Computed values

Ni9Ga2Al in #123 / r²SCAN / net magnetization 0.23 μB/atom
Ti5Co6Zn in Immm / r²SCAN / net magnetization 0.33 μB/atom
Cs2Pd2CoS4 in #69 / N12 / net magnetization 0.11 μB/atom
Fe4Ni3Pt in #139 / PBEsol / net magnetization 1.60 μB/atom
Li3Rh4As in #166 / r²SCAN / net magnetization 0.00 μB/atom
Ta5Fe in #123, -2.4% biaxial strain parallel to (100) / mBEEF / net magnetization 0.11 μB/atom
FeZn2Al in #139 / r²SCAN / net magnetization 0.00 μB/atom
Mg2Re4Si5 in #72 / r²SCAN / net magnetization 0.00 μB/atom
In2Ga3As3S3 in P31m / r²SCAN / net magnetization 0.00 μB/atom
MnSiO3 in P21/c / LAK (remark: in its own antiferromagnetic order) / net magnetization 0.00 μB/atom
CaLaPt2 in #38 / r²SCAN / net magnetization 0.00 μB/atom
NbWMoCo5 in #38 / r²SCAN / net magnetization 0.48 μB/atom
CoTeO4 in #14 / r²SCAN+U / net magnetization 0.00 μB/atom
KCaBrCl4 in #33 / HSEsol / net magnetization 0.00 μB/atom
LaCeBe26 in F432 / r²SCAN / net magnetization 0.00 μB/atom
CaZnSnN2 in #11 / r²SCAN / net magnetization 0.00 μB/atom
Ba3NiO4 in #167, +0.5% biaxial strain parallel to (0001) / vdW-DF / net magnetization 0.25 μB/atom
NiAs-type CoS / r²SCAN / net magnetization 0.00 μB/atom
Rb3Li2AgF9 in #164 / r²SCAN / net magnetization 0.07 μB/atom
C6H8Cl2CuN4 in #2 / r²SCAN+rVV10 / net magnetization 0.05 μB/atom
Ce4ThO9 in #82 / r²SCAN+U / net magnetization 0.14 μB/atom
V5W4Pd in P4/mmm / r²SCAN / net magnetization 0.16 μB/atom
Ni7O8 in #225 / HSE06 / net magnetization 0.00 μB/atom
ZrVSi in #129 / r²SCAN (remark: the magnetic order is undecided) / net magnetization 0.00 μB/atom